Simulation summary

## SiTe$_2$ in C2/c
AMSET without the carriers' screening of phonons (r²SCAN's bands fitted to HSE06's, with spin-orbit coupling) results
POP share of the total hole scattering rate at 600 K (pure crystal): 91 %
AMSET p-type PF_best/PF_worst at 600 K and the optimal doping for the best axis: 1.5
AMSET best-axis power factor S²σ at optimal hole doping at 600 K: 8.3 μW/(cm K²)
AMSET-predicted p-type electrical conductivity at a carrier density of 10¹⁹ cm⁻³ and T = 600 K: 56 S/cm
μ$_h$ (p = 10¹⁹ cm⁻³, 600 K, AMSET): 35 cm² V⁻¹ s⁻¹